Calculated properties

At the GGA-PBE level, VHfCSi (space group P4/mmm) shows a conventional cell volume of 57.75 Å³ and a number of atoms in the cell of 4.